Calculated properties

Crystal, Symmetry, System, Functional, Remark, Result
BaCa₂Bi₂, No. 164, for T = 300 K, r2SCAN+rVV10, -, ω at 50% κ_ph accumulation 39 cm⁻¹; ω at 90% κ_ph accumulation 64 cm⁻¹
Y₄NiPt₃, No. 25, -, r²SCAN, -, distance between the nearest nickel and platinum atoms 2.69 angstrom; first-neighbor distance r(Pt–Pt) 2.86 angstrom; distance between the nearest yttrium and platinum atoms 2.86 angstrom; distance between the nearest yttrium and nickel atoms 2.92 angstrom
Sc₂Ta₄Al₃C₃, No. 15, -, r²SCAN, -, mean Bader atomic volume of scandium 11.1 Å^3; mean Bader atomic volume of tantalum 15.5 Å^3; mean Bader atomic volume of aluminum 20.2 Å^3; mean Bader atomic volume of carbon 12.4 Å^3
La₃BiN, No. 221, -, r2SCAN+rVV10, -, mass density 8.04 g cm⁻³; cohesion energy 5.19 eV per atom; DOS at E_F 0.79 per eV per atom
Se2S, P1, -, r2SCAN+rVV10 and r2SCAN, -, max. longitudinal piezo coefficient e 0.11 C m⁻²; hydrostatic d coefficient magnitude 4.3 pC/N; maximum thickness-mode electromechanical coupling coefficient k_t² 1.2 %; largest effective transverse piezoelectric coefficient of a clamped film 0.09 C m⁻²; largest piezoelectric energy harvesting (PEH) figure of merit 0.13 GPa
Be3GeP2S2, P-4m2, -, evGW0 from r2SCAN, -, smallest direct gap from eigenvalue self-consistent GW0 3.18 eV
ScPdCuGa, No. 216, -, r²SCAN, -, unscreened free-carrier plasma energy ħω_p 5.03 eV; position of the lowest plasmon resonance 13.72 eV; localized surface plasmon resonance quality factor −ε_1/ε_2 at 633 nm 0.83; solar absorptance of an opaque sample 41 %; daylight transmission at 10 nm thickness 48 %; average interband dielectric loss factor ε″ over the 800–2500 nm band 32
CaHfSi₂O₇, No. 5, -, r²SCAN, -, main Raman peak position 439 cm⁻¹; area percentage of the strongest Raman peak 11; scattering efficiency of the strongest Raman line 12 ×10⁻⁹ per cm per sr; differential Raman cross section per unit volume summed over all lines 100 ×10⁻⁹ per cm per sr; directionally averaged high-frequency permittivity 3.11
SrCu₄SbP₂, No. 123, "(001) slab, terminated by half a layer of Sr, with P beneath", r²SCAN, -, direction-averaged surface stress (tensile positive) -0.2 N/m
BaSr₂CrF₈, No. 2, -, r2SCAN+U and HSE06, -, frequency of the strongest IR mode 252 cm⁻¹; IR intensity of the most intense mode 386 km/mol; total infrared intensity 2628 km/mol; highest polar LO phonon frequency 522 cm⁻¹
Bi₃Ga₅O₁₂, No. 230, "Bi_Ga, Wyckoff position 16a (0, 0, 0)", r2SCAN with HSE06 band edges, further charges may be stable, ZPL energy for electron capture by the +2 charge state 2.82 eV; E_rel (e⁻ capture at q = +2) 1.20 eV; avg. phonon energy (e⁻ capture at q = +2) 75 meV; lower limit of the Huang-Rhys parameter for electron capture at q = +2 15.9; configuration-coordinate crossing-point barrier for electron capture by the +2 charge state 0.55 eV; peak photon energy emitted if electron capture by the +2 charge state is radiative 1.62 eV
Ag₄MgBeSi₂Se₈, No. 81, -, r²SCAN, -, ΔH_f -0.5 eV per atom